When a Ni_i⁰ center in NiIrRa2O6 (space group Fm-3m) (30-site supercell) is calculated with DFT-r2SCAN, the largest shift of a host atom is 0.443 Å. We ran DFT-r2SCAN on a Ru_i⁰ center in Pt2IrRuLa8 (space group P2/m) (24-site supercell) and found that its largest shift of a host atom is 0.336 Å. When a Li_i⁰ center in Cr4NiCoS8 (space group I-4m2) (28-site supercell) is calculated with DFT-PBEsol (remark: doubtful), the largest shift of a host atom is 0.171 Å. We ran DFT-r2SCAN on a Ga_i⁰ center in Ga2In3P4Sb (space group P1) (40-site supercell) and found that its largest shift of a host atom is 0.188 Å.